First-principles data

Calculations on ScNiON (P4/mmm, No. 123) (at 300 K) with r2SCAN meta-GGA yield a κ_L along a in a single 100 nm grain of 10 W/mK, a b-axis lattice thermal conductivity of a single 100 nm grain of 10 W/mK and a κ_L ∥ c (within one 100 nm grain) of 8.6 W/mK.